DFT results

Calculations on orthorhombic yttrium zinc sulfide (Y₂ZnS₄) [Pnma] with r2SCAN yield a max. polar LO freq. of 377 cm^-1. With r2SCAN and HSE06, we obtain for rhombohedral magnesium indium chromium sulfide (Mg₂InCr₃S₈) [R3̄m] a max. polar LO freq. of 407 cm^-1.